First-principles data

At the r2SCAN meta-GGA level, RhRuO₄ (No. 65) shows a unit cell volume (12 atoms) of 124.8 Å³ and a volume per atom of 10.40 Å³. At the SevenNet-l3i5 (machine-learned potential) level, ScPO₄ (No. 82) shows a unit-cell volume (12 atoms) of 265.4 Å³ and a volume per atom of 22.12 Å³. According to DFT (PBEsol), Rb2ScInI4Br2 (P-1) has a unit cell volume of 400.9 Å³ and a number of atoms in the cell of 10. At the DFT (PBEsol) level, Pb₄SnSeTe₄ (No. 107) shows a cell volume (Z = 2) of 639.9 Å³. According to DFT (PBE), cubic perovskite SrHfO₃ has a cell volume of 71.20 Å³ and a number of atoms in the cell of 5. According to HSE06 hybrid DFT, CaAlSiO₄F (No. 15) has a volume of the conventional unit cell (32 atoms) of 346.0 Å³. At the MACE-MPA-0 (machine-learned potential) level, HfSi₂ (No. 191) shows a unit cell volume of 50.60 Å³ and a number of atoms in the cell of 3. According to DFT (PBE), zinc-blende SnC (No. 216) has a volume of the conventional unit cell (Z = 4) of 132.5 Å³. According to r2SCAN+rVV10, Ir₂MoO₇ (No. 14) has a unit cell volume (Z = 4) of 441.2 Å³. At the r2SCAN+D3(BJ) level, Hf₃S₃Se₂Te (No. 156) shows a conventional cell volume of 220.2 Å³ and a number of atoms in the cell of 9. According to r2SCAN+D3(BJ), Ga₂AlSbAs₂ (No. 156) has a volume of the conventional unit cell of 147.5 Å³ and a number of formula units Z of 1. According to DFT (PBEsol), ScIrSi₃ (No. 107) has a unit cell volume (10 atoms) of 160.3 Å³. At the SCAN level, Pb₃HgSeTe₃ (No. 38) shows a unit cell volume of 534.4 Å³, a number of atoms in the cell of 16 and a volume per atom of 33.40 Å³. According to r2SCAN meta-GGA, zinc-blende ZnS has a unit cell volume (8 atoms) of 156.3 Å³. According to r2SCAN+rVV10, TaRu (No. 123) has a unit cell volume (Z = 1) of 31.40 Å³. According to r2SCAN+rVV10, YGeTe (No. 129) has a volume of the unit cell of 150.8 Å³ and a number of atoms in the cell of 6.